DFT results

At the r2SCAN meta-GGA level, TiTa3Nb6 (space group P21/m) shows a worst-axis resistivity scaling figure of merit ρ0 × λ of 10.3 ×10⁻¹⁶ Ω m².